DFT results

tetragonal Co2ScZr2 [P4/mbm, tetragonal] was studied in DFT-r2SCAN, where its mean spins with what they induce (Co) equals 0.80 μB.
CsLiFe2Br8 [C2/m] was studied in r²SCAN+U+rVV10, where its mean spins with what they induce (Fe) equals 5 μB.
Within r²SCAN+U, trigonal CrGa2La3O9 [P-3m1, trigonal] is found to have a mean spins with what they induce (Cr) of 3 μB.
Within DFT-r2SCAN, tetragonal BeMnSe2 [I-42d, tetragonal] is found to have a mean spins with what they induce (Mn) of 4.87 μB.
Ba4CrSn3O12 [Im-3m] was studied in r²SCAN+U, where its mean spins with what they induce (Cr) equals 2 μB.
monoclinic MnO8Ta2Zn2 [C2/c, monoclinic] was studied in r²SCAN+U, where its mean spins with what they induce (Mn) equals 5 μB.
Within DFT-r2SCAN, Gd2MgO2Se2 [P42/nmc] is found to have a mean spins with what they induce (Gd) of 7 μB.
Within DFT-r2SCAN, tetragonal FeIr3Sc4 [I4/mmm, tetragonal] is found to have a mean spins with what they induce (Fe) of 1.54 μB.
tetragonal CrO4Pt [I41md, tetragonal] was studied in DFT-r2SCAN, where its mean spins with what they induce (Cr) equals 2 μB.
trigonal Ba3O9ReY2 [P-3m1, trigonal] was studied in DFT-r2SCAN, where its mean spins with what they induce (Re) equals 0.99 μB.
EuGa2(SeO3)4 [P2/m] was studied in r²SCAN+U, where its mean spins with what they induce (Eu) equals 6.99 μB.
Within r²SCAN+U, tetragonal Ba2CuO6U [I4/mmm, tetragonal] is found to have a mean spins with what they induce (Cu) of 1 μB.